Crystal	Symmetry	Theory	Volume [Å³ per atom]
Sr4GeP4	P42/nmc	r2SCAN+rVV10	27.0
CCl2F2	Fdd2	rev-vdW-DF2	19.7
Sc5Rh2Pt	I4/mcm	r2SCAN	19.4
chalcopyrite CdGeAs2	-	PBEsol	25.0